Ba2Ir2Sn2B [C2/m]; DFT (r2SCAN); elastic constant (C46): -0.1 GPa
Zr5Sn3Si [P63/mcm], arsenic substituting for silicon (As_Si), site fraction 1/4; r2SCAN+D3(BJ); substitution energy: -0.82 eV
LiPaMoO4 [C2/m]; r2SCAN+U; nearest neighbours (Li–O): 1.93 Å; nearest neighbours (Mo–O): 2.16 Å; nearest neighbours (Pa–O): 2.19 Å
Zr2IrGa3 [Cm]; DFT (r2SCAN) (remark: metallic, and in good metals electrons carry most of the heat); bulk over shear modulus: 2.41; longitudinal sound speed: 4.86 km/s; transverse sound speed: 2.51 km/s; mean sound speed: 2.82 km/s; Debye temperature: 324 K; minimum lattice thermal conductivity: 0.82 W/(m K)
(NH4)2Cu3(PO3F)4 [P21/c]; r2SCAN+U+rVV10; electrons per atom (filled shells, N 2p): 4.2; band centre from the valence band top (filled shells, N 2p): -6.87 eV; electrons per atom (filled shells, H 1s): 0.5; band centre from the valence band top (filled shells, H 1s): -7.13 eV; electrons per atom (filled shells, Cu 3d): 9.2; band centre from the valence band top (filled shells, Cu 3d): -3.15 eV
ScZrRuIr [F-43m]; DFT (PBEsol); density of states within about 0.2 eV of the Fermi level: 0.255 states/eV per atom; shear modulus (Hill average): 85.41 GPa; Young's modulus (Hill average): 223.0 GPa; elastic constant C11: 314.8 GPa; elastic constant C12: 129.5 GPa; elastic constant C44: 80.89 GPa
Na3BaSr2BiSb2 [Amm2]; r2SCAN+rVV10; energy above hull: 3 meV/atom; cohesive energy: 2.97 eV/atom; density: 4.66 g/cm³; formation energy with spin-orbit coupling: -1.001 eV/atom
ZrCuZn [P-6m2]; DFT (r2SCAN); interband ε2 (0.5 eV): 48; interband ε2 (0.75 eV): 44; interband ε2 (1 eV): 32; interband ε2 (1.25 eV): 32; interband ε2 (1.5 eV): 32; interband ε2 (2 eV): 28
Y5CuZn4 [P4/mmm]; DFT (r2SCAN); mean Bader charge (Y): 1.49 e; mean Bader charge (Cu): -1.59 e; mean Bader charge (Zn): -1.47 e
Ba4YRu3O12 [Cm]; DFT (r2SCAN); largest spin moment within a sphere: 1.29 μB
K3Li2CuF8 [P-3m1]; DFT (r2SCAN); net moment: 0.00 μB/atom
Dy3InC [Pm-3m]; r2SCAN + SOC (remark: The undoped crystal's own electrons and holes change the coefficient by 10 μV/K or more up to 10²⁰ per cm³ at 300 K, up to 10²⁰ at 600 K and up to 10²¹ at 900 K, and the second set's often at heavier doping and lower temperature too. Those values, of which some even have their sign reversed, hang on the overlap, and on giving electrons and holes the same relaxation time. r2SCAN can close a real gap. In the DFT code and without spin-orbit coupling, HSE06 gives these bands no gap); undoped Seebeck coefficient (300 K): -45 μV/K; undoped Seebeck coefficient (600 K): -33 μV/K; undoped Seebeck coefficient (900 K): -25 μV/K
NH4YbP2O7 [P21/c]; DFT (r2SCAN); electron mass (along b): 29 m_e
CoWO3(CO3) [P21/c]; r2SCAN+U+rVV10 (remark: the magnetic order is undecided); largest atomic moment: 2.63 μB; magnetisation: 0.00 T; lead of parallel spins over the best other order: -4 meV per magnetic atom
Ag2CoCr2S6 [C2/m], calculated at 600 K; DFT (r2SCAN); frequency below which heat is carried in 100 nm grains (50%): 90 cm-1; frequency below which heat is carried in 100 nm grains (90%): 178 cm-1
Ag3MnSe4 [I-42m]; r2SCAN+rVV10; calculated band gap: 0.00 eV
(113)-oriented NdPd2Sn2 surface [P4/nmm]; DFT (r2SCAN); surface energy: 1.07 J/m2
MgGa6 [P4/mmm]; DFT (r2SCAN); reflectance (450 nm): 86 %; reflectance (550 nm): 85 %; reflectance (633 nm): 84 %; reflectance (650 nm): 84 %
Mn2GeI6 [P-31m]; r2SCAN+U+rVV10; energy above hull: 0.0 meV/atom; density: 5.04 g/cm³; formation energy with spin-orbit coupling: -0.650 eV/atom
ZnGeF6 [R-3], free holes; r2SCAN + SOC (remark: The holes are so heavy that they may hop rather than move in bands, which the calculation assumes); Seebeck coefficient at 900 K (doping 1e+18 per cm³): 923 μV/K; Seebeck coefficient at 900 K (doping 1e+19 per cm³): 724 μV/K; Seebeck coefficient at 900 K (doping 1e+20 per cm³): 526 μV/K; Seebeck coefficient at 900 K (doping 1e+21 per cm³): 326 μV/K
(110)-oriented CdSiN2 surface [I-42d], film 6.7 angstroms in thickness; hybrid DFT (HSE06); surface electron affinity: 3.60 eV
La3Cu2Ga4 [C2/m]; hybrid DFT (HSE06); volume: 22.5 Å³/atom
Ru3Rh [P63/mmc], ruthenium-99 Mössbauer spectra; DFT (r2SCAN); isomer shift against Ru metal (Ru): -0.01 mm/s; quadrupole coupling (Ru): 0.05 mm/s; field gradient Vzz (Ru): 0.60 ×10²¹ V/m²; field gradient's asymmetry (Ru): 0.51
CaMg14NiO16 [Pmmm]; r2SCAN+U; electron density of states mass: 13 m_e; effective density of conduction states at 300 K: 1.1e+21 per cm³; distance to the next conduction band of its spin: 0.25 eV; hole mass: 8.8 m_e; hole density of states mass: 8.5 m_e; effective density of valence states at 300 K: 6.2e+20 per cm³